* Ti5Nb2O14 (space group Cmmm): r2SCAN+U d(log moment)/d(log volume) 0.63, modulus of hydrostatic compression 224 GPa
* Pb2InNpCl8 (space group P2/m): r2SCAN+rVV10 saturation magnetization 0.12 T
* Fr2SeBr4 (space group I4/mmm): r2SCAN+rVV10 n-type DOS effective mass 3.8 m_e, effective conduction band density of states (300 K) 1.8e+20 cm^-3, ΔE to next CB 0.64 eV, valence-band hole effective mass 15 m_e, hole density-of-states effective mass 15 m_e, effective density of states for holes at T = 300 K 1.4e+21 cm^-3
* CsNaPtAs2 (space group Cmcm): r2SCAN+rVV10 cell volume per atom 26.6 Å³ per atom
* Ba2AlSbSe5 (space group Cmc21), missing Se atom, crystallographic site 4a located at 0, 0.29, 0.01: HSE06 (remark: further charges may be stable) (+2/0) charge transition level above the VBM 1.20 eV, (+2/0) charge transition level below the CBM 0.72 eV
* CaNiRhGa2 (space group I-4m2): r2SCAN interband imaginary permittivity ε″ at 0.5 eV 52, interband imaginary permittivity ε″ at 0.75 eV 33, interband imaginary permittivity ε″ at 1 eV 28, interband imaginary permittivity ε″ at 1.25 eV 28, interband imaginary permittivity ε″ at 1.5 eV 22, interband imaginary permittivity ε″ at 2 eV 18
* olivine-type CaMnGeO4: r2SCAN+U+rVV10 cell volume per atom 13.3 Å³ per atom
* Ag5Ga (space group C2/m): r2SCAN absorption cross section per unit volume of a small sphere in water from 400 to 700 nm 22 μm²/μm³, absorption cross section per unit volume of a small sphere in water from 700 to 1350 nm 1.8 μm²/μm³